First-principles data

BaSmAuTe3 (space group Cmcm) was studied in HSE06 (remark: 4f levels left out), where its calculated band gap equals 1.1 eV.